Cr₃Mo₃Si₂ [R32], 1 + 1 superlattice
functional: HSE06
calculated band gap: 0.00 eV

Ba₄Ta₂WO₁₂ [R3m]
functional: r2SCAN
energy above the hull (EAH): 0.0 meV/atom
cohesive energy (E_coh): 6.65 eV/atom
ρ_calc: 7.87 g/cm^3
E_form (SOC): -3.168 eV/atom